DFT results

## rutile (TiO<sub>2</sub>)
r2SCAN+U, harmonic, at constant volume results
vibrational heat capacity C<sub>v</sub> at 298 K from r2SCAN+U harmonic phonons: 55.8 J/(mol K)
experiment: heat capacity = 55 J/(mol K) (rutile, 298.15 K)

## O3-LiVO<sub>2</sub>
harmonic phonons (r2SCAN+U, with PBEsol+U's Born charges) results
vibrational heat capacity C<sub>v</sub> at 298 K from r2SCAN+U harmonic phonons: 75.6 J/(mol K)

## TiNb<sub>3</sub>O<sub>6</sub> (R-3, no. 148)
r2SCAN+U, harmonic, at constant volume results
vibrational heat capacity C<sub>v</sub> at 298 K from r2SCAN+U harmonic phonons: 190 J/(mol K)